hexagonal AuSn (10-11)/rhombohedral CdCN2 (11-20) | r2SCAN+rVV10 (remark: this method failed a lab check: work of separation) | interface separation energy 0.71 J/m2
TiN (001) in contact with Nb-ended Nb2AlC (0001) | r2SCAN+rVV10 | work of interfacial separation per unit area 2.99 J/m2 | work of adhesion (capped at twice the metal surface energy) 2.99 J/m2 | contact angle θ 47.4 ° | metal–substrate distance 2.20 Å
orthorhombic TiSi (210)/orthorhombic ScAlN2 (010) [wurtzite (10-10)] | r2SCAN+rVV10 (remark: this method failed a lab check: work of separation) | interface separation energy 2.16 J/m2
Pbcn Mo2C(101) on R-3m Y2C(0001) | r2SCAN+rVV10 | interface separation energy 3.09 J/m2 | minimum atom–atom distance between film and substrate 2.49 Å | work function of Mo2C minus that of Y2C 0.26 eV